YLaNa2Se4 (space group P2/m, monoclinic) | MGGAC (remark: doubtful) | average electron effective mass 0.58 mₑ
RbNaLiBr3 (space group C2/m) | r2SCAN+rVV10 | average electron effective mass 0.40 mₑ
TiHf2S5Se (space group Cm, monoclinic) | DFT-LDA (remark: doubtful) | average electron effective mass 0.62 mₑ
CsSnBiBr6 (space group P312) | HSE06 hybrid DFT | average electron effective mass 0.67 mₑ
t-ZrO2, sheared by +1.5% between the [001] and [110] axes | MS1 | average electron effective mass 0.84 mₑ
Bi8O8TeS3 (space group C2/m) | r2SCAN meta-GGA | average electron effective mass 0.20 mₑ
1T-HfSe2 (space group P-3m1, trigonal), under uniaxial strain of +3% in the [0001] direction | DFT-LDA | average electron effective mass 0.42 mₑ
BiSr4SbBr2 (space group P2/m, monoclinic) | r2SCAN+rVV10 | average electron effective mass 0.30 mₑ
MgK2GeSe4 (space group I-42m, tetragonal) | r2SCAN meta-GGA | average electron effective mass 0.58 mₑ
AcPm2Tl3Te6 (space group C2/m, monoclinic) | r2SCAN+rVV10 | average electron effective mass 0.59 mₑ
LuNaFr2Br6 (space group Fm-3m, cubic) | r2SCAN+rVV10 | average electron effective mass 1.50 mₑ
Pb5As3O12Cl (space group P63/m, hexagonal) | r2SCAN meta-GGA | average electron effective mass 0.82 mₑ
CrLi2F6 (space group P21/c, monoclinic) | r2SCAN+U | average electron effective mass 24.00 mₑ
LiPu(HF2)2F2 (space group P21/c) | r2SCAN meta-GGA | average electron effective mass 41.00 mₑ
W2MoTe4Se2 (space group P3m1) | r2SCAN+rVV10 | average electron effective mass 0.46 mₑ
Mg3BN3 (space group P4/mmm, tetragonal) | GLLB-SC | average electron effective mass 0.35 mₑ
ZrK2RbF7 (space group Cm, monoclinic) | r2SCAN meta-GGA | average electron effective mass 0.86 mₑ
Pb2Te3 (space group P1) | r2SCAN meta-GGA (remark: doubtful) | average electron effective mass 0.37 mₑ
KCmMo2O8 (space group I-4) | r2SCAN meta-GGA | average electron effective mass 2.00 mₑ
Cs2RbTcO4 (space group I-42m) | vdW-DF2 | average electron effective mass 1.34 mₑ
GeCl3F3Si (space group C2/m), at 3 GPa | rVV10 | average electron effective mass 0.75 mₑ
SnFe2LaO6 (space group P1, triclinic) | r2SCAN+U | average electron effective mass 1.40 mₑ
TaFrF6 (space group R-3, rhombohedral) | r2SCAN meta-GGA | average electron effective mass 26.00 mₑ
IrTlP2S7 (space group C2, monoclinic) | r2SCAN meta-GGA | average electron effective mass 1.50 mₑ